## CuSc0.367Ga0.633O2 [R-3m], random alloy
DFT-HSE06 results
calculated band-gap energy: 2.90 eV

## Pt5NiSb [P4/mmm, No. 123]
DFT-PBEsol results
calculated band-gap energy: 0.00 eV

## LuSi3O [P-3m1]
DFT-HSE06 results
calculated band-gap energy: 1.39 eV

## MgSnPBi [I2_12_12_1, No. 24]
OFR2 results
remark: doubtful: the gap is so narrow that the bands may be crossed or inverted
calculated band-gap energy: 0.06 eV

## AuCdSb [P2_13, No. 198]
WC results
calculated band-gap energy: 0.00 eV

## Na4Ce3NdS8 [R-3m, No. 166]
DFT-HSE06 results
remark: 4f levels left out
calculated band-gap energy: 2.89 eV

## CoPSe [Pbca, No. 61]
DFT-HSE06 results
calculated band-gap energy: 1.47 eV

## PdC10N2H8Cl4 [P-1, No. 2]
DFT-HSE06 results
calculated band-gap energy: 3.60 eV

## CrCdO6I [P-31c, No. 163], ferromagnetically ordered
DFT-HSE06 results
calculated band-gap energy: 2.76 eV

## CdGaSbS [Pmn2_1, No. 31]
r2SCAN+rVV10 results
calculated band-gap energy: 0.62 eV

## GdGe39AsTe7Se32 [P1, No. 1]
DFT-HSE06 results
calculated band-gap energy: 1.01 eV

## NpOCl3 [P4_2/mnm, No. 136]
DFT-HSE06 results
calculated band-gap energy: 2.67 eV

## Cd0.943Ge0.057Te [F-43m], random alloy
DFT-HSE06 results
calculated band-gap energy: 1.11 eV

## Mn11Fe(PO4)12 [Pm]
DFT-HSE06 results
calculated band-gap energy: 2.93 eV

## BaBiS3 [P2_12_12_1, No. 19]
DFT-HSE06 results
calculated band-gap energy: 1.47 eV

## LaZnInSe3 [P2_1/m, No. 11]
DFT-HSE06 results
calculated band-gap energy: 2.03 eV

## YNbN2 [Pnma]
DFT-r2SCAN results
calculated band-gap energy: 0.00 eV

## Ce2HfVN5 [Cmc2_1, No. 36]
DFT-HSE06 results
calculated band-gap energy: 0.00 eV

## TiGeSi [C2/c, No. 15]
optB88-vdW results
calculated band-gap energy: 0.00 eV

## Ba12SrPd7 [R-3, No. 148]
DFT-r2SCAN results
calculated band-gap energy: 0.00 eV

## Cu6Fe2SnS8 [P-4m2, No. 115]
DFT-r2SCAN results
calculated band-gap energy: 0.27 eV

## InAl3As3P [Amm2, No. 38]
B3LYP results
calculated band-gap energy: 2.48 eV

## InAl3N2As2 [P3m1, No. 156], P = 10 GPa
HISS results
calculated band-gap energy: 0.00 eV

## Er2O2Se [P-3m1, No. 164]
GW (G0W0 from r2SCAN) results
remark: 4f levels left out
calculated band-gap energy: 3.78 eV